Hf6ON (R-3) by r2SCAN -> ω_p 2.61 eV, square root of the mean-square Fermi velocity 3.58 ×10⁵ m/s, product of electrical resistivity ρ and carrier mean free path λ 26.5 ×10⁻¹⁶ Ω m², lowest Drude plasma frequency 2.27 eV, maximum plasma energy ħω_p 3.18 eV, electrical resistivity times electron mean free path (ρ·λ) for transport along the best axis 19.1 ×10⁻¹⁶ Ω m²
NdZnTl (P63/mmc) by r2SCAN -> ω_p 3.12 eV, square root of the mean-square Fermi velocity 4.49 ×10⁵ m/s, product of electrical resistivity ρ and carrier mean free path λ 28.5 ×10⁻¹⁶ Ω m², lowest Drude plasma frequency 1.95 eV, maximum plasma energy ħω_p 3.57 eV, electrical resistivity times electron mean free path (ρ·λ) for transport along the best axis 23.3 ×10⁻¹⁶ Ω m²
W2Rh3B5 (Imm2) by r2SCAN -> ω_p 3.97 eV, square root of the mean-square Fermi velocity 4.29 ×10⁵ m/s, product of electrical resistivity ρ and carrier mean free path λ 14.3 ×10⁻¹⁶ Ω m², lowest Drude plasma frequency 3.57 eV, maximum plasma energy ħω_p 4.30 eV, electrical resistivity times electron mean free path (ρ·λ) for transport along the best axis 11.2 ×10⁻¹⁶ Ω m²
LaMnGe3 (P63/mmc) by r2SCAN -> ω_p 3.68 eV, square root of the mean-square Fermi velocity 5.07 ×10⁵ m/s, product of electrical resistivity ρ and carrier mean free path λ 20.3 ×10⁻¹⁶ Ω m², lowest Drude plasma frequency 3.10 eV, maximum plasma energy ħω_p 4.61 eV, electrical resistivity times electron mean free path (ρ·λ) for transport along the best axis 13.4 ×10⁻¹⁶ Ω m²
Mg2Pd3Zn6 (P-1) by r2SCAN -> ω_p 6.19 eV, square root of the mean-square Fermi velocity 9.79 ×10⁵ m/s, product of electrical resistivity ρ and carrier mean free path λ 13.1 ×10⁻¹⁶ Ω m², lowest Drude plasma frequency 5.20 eV, maximum plasma energy ħω_p 6.85 eV, electrical resistivity times electron mean free path (ρ·λ) for transport along the best axis 10.9 ×10⁻¹⁶ Ω m²
NiCu5Al2 (Pbam) by r2SCAN -> ω_p 6.64 eV, square root of the mean-square Fermi velocity 7.26 ×10⁵ m/s, product of electrical resistivity ρ and carrier mean free path λ 8.57 ×10⁻¹⁶ Ω m², lowest Drude plasma frequency 6.28 eV, maximum plasma energy ħω_p 6.96 eV, electrical resistivity times electron mean free path (ρ·λ) for transport along the best axis 8.13 ×10⁻¹⁶ Ω m²
La2NiRh3Ga4 (P-4m2) by r2SCAN -> ω_p 4.09 eV, square root of the mean-square Fermi velocity 4.47 ×10⁵ m/s, product of electrical resistivity ρ and carrier mean free path λ 13.9 ×10⁻¹⁶ Ω m², lowest Drude plasma frequency 3.02 eV, maximum plasma energy ħω_p 4.54 eV, electrical resistivity times electron mean free path (ρ·λ) for transport along the best axis 11.0 ×10⁻¹⁶ Ω m²
Sr2Mg15In2 (R-3m) by r2SCAN -> ω_p 3.33 eV, square root of the mean-square Fermi velocity 5.71 ×10⁵ m/s, product of electrical resistivity ρ and carrier mean free path λ 27.3 ×10⁻¹⁶ Ω m², lowest Drude plasma frequency 3.16 eV, maximum plasma energy ħω_p 3.66 eV, electrical resistivity times electron mean free path (ρ·λ) for transport along the best axis 23.1 ×10⁻¹⁶ Ω m²
Ni7Pt4 (P-1) by r2SCAN -> ω_p 4.73 eV, square root of the mean-square Fermi velocity 3.42 ×10⁵ m/s, product of electrical resistivity ρ and carrier mean free path λ 10.1 ×10⁻¹⁶ Ω m², lowest Drude plasma frequency 4.51 eV, maximum plasma energy ħω_p 4.87 eV, electrical resistivity times electron mean free path (ρ·λ) for transport along the best axis 9.66 ×10⁻¹⁶ Ω m²
La3Sn4Bi (I4/mcm) by r2SCAN -> ω_p 2.29 eV, square root of the mean-square Fermi velocity 3.20 ×10⁵ m/s, product of electrical resistivity ρ and carrier mean free path λ 34.6 ×10⁻¹⁶ Ω m², lowest Drude plasma frequency 2.05 eV, maximum plasma energy ħω_p 2.39 eV, electrical resistivity times electron mean free path (ρ·λ) for transport along the best axis 31.4 ×10⁻¹⁶ Ω m²
RhIr5B4 (C2/m) by r2SCAN -> ω_p 6.24 eV, square root of the mean-square Fermi velocity 7.21 ×10⁵ m/s, product of electrical resistivity ρ and carrier mean free path λ 9.68 ×10⁻¹⁶ Ω m², lowest Drude plasma frequency 5.37 eV, maximum plasma energy ħω_p 7.13 eV, electrical resistivity times electron mean free path (ρ·λ) for transport along the best axis 6.78 ×10⁻¹⁶ Ω m²
Ca2PdGa6 (C2/m) by r2SCAN -> ω_p 4.79 eV, square root of the mean-square Fermi velocity 7.22 ×10⁵ m/s, product of electrical resistivity ρ and carrier mean free path λ 16.5 ×10⁻¹⁶ Ω m², lowest Drude plasma frequency 4.53 eV, maximum plasma energy ħω_p 4.97 eV, electrical resistivity times electron mean free path (ρ·λ) for transport along the best axis 15.9 ×10⁻¹⁶ Ω m²